Au(100)/KF(100); r²SCAN+rVV10; shortest nearest-neighbor distance across the interface: 2.68 Å; interface dipole barrier: 1.24 eV
Y2Mg3Co2 (space group Cmmm, no. 65); r2SCAN; bulk modulus B0: 51 GPa
Ca4Cu2Zn3 (space group C2/m); r2SCAN; electric field gradient Vzz at Cu: 3.11 ×10²¹ V/m²; Cu quadrupolar asymmetry parameter ηQ: 0.15; modulus of the copper nuclear quadrupole coupling e²Qq/h: 16.5 MHz; highest pure quadrupole resonance frequency of copper: 8.30 MHz
Ba2Rh2Zn (space group C2/c, no. 15); LDA (remark: doubtful: it includes the strain energy of another functional's geometry); total energy with respect to the R-3m structure: -103.8 meV per atom
MgSe (magnesium selenide) (space group P42/mnm, no. 136), +0.8% biaxial strain in the (100) plane; GAM; static dielectric constant ε0: 7.5
LiPb2NiO6 (space group P1, no. 1); r²SCAN+U; E above hull: 33 meV per atom; mass per unit volume: 8.26 g/cc; formation energy per atom including spin-orbit coupling: -1.165 eV/atom
TiNiAl (space group P63/mmc, no. 194); r2SCAN; mass per unit volume: 5.395 g/cc; mean nearest-neighbor separation: 2.512 Å; cell parameter a: 4.246 Å; c-axis lattice parameter: 5.264 Å; ⟨dNN⟩ (Ni site, 11-fold coordination): 2.665 Å
post-perovskite calcium stannate; r2SCAN; large-polaron binding energy for holes: 397 meV; large-polaron binding energy for electrons: 103 meV
HfNi4Cu (space group R3m); r2SCAN; mean atomic volume: 12.2 A^3/atom
Mg4In3 (space group P63/m); HSE06; bulk modulus B0: 41 GPa
Ca2ZnO3 (space group Immm, no. 71); r2SCAN; E above hull: 90 meV per atom; E_coh: 4.96 eV/atom; mass per unit volume: 4.33 g/cc
Zr5CoPb3 (space group P63/mcm), Cu substituting for Co, 1 in 4; HSE06; electronic DOS in a window of about ±0.4 eV centered on the Fermi energy: 0.660 states/eV per atom
AuScO2 (space group R-3m, no. 166), on the lattice of AgScO2; B3LYP; G_Hill: 52.48 GPa; E_Hill: 139.5 GPa; elastic stiffness constant C11: 210.6 GPa; elastic stiffness constant C12: 70.97 GPa; elastic stiffness constant C13: 89.19 GPa; elastic stiffness constant C33: 340.8 GPa
MgHg2ZnTe4 (space group P3m1, no. 156), +2.25% shear strain between [11-20] and [0001]; optB88-vdW; calculated lowest direct bandgap: 0.189 eV
MoRh2Pt (space group Ama2); r2SCAN; ωp: 3.36 eV; rms band velocity at the Fermi level: 2.71 ×10⁵ m/s; product of electrical resistivity ρ and carrier mean free path λ: 13.3 ×10⁻¹⁶ Ω m²; ħω_p,min: 2.79 eV; ωp,max: 3.62 eV; product of bulk resistivity and mean free path (ρ0λ) along the optimal axis: 11.9 ×10⁻¹⁶ Ω m²
C7H9N2NaO6 (space group P-1, no. 2), holes; HSE06+SOC; 600 K Seebeck coefficient when doped to 1e+18 carriers per cubic centimeter: 739 μV/K; 600 K Seebeck coefficient when doped to 1e+19 carriers per cubic centimeter: 540 μV/K; 600 K Seebeck coefficient when doped to 1e+20 carriers per cubic centimeter: 341 μV/K; 600 K Seebeck coefficient when doped to 1e+21 carriers per cubic centimeter: 136 μV/K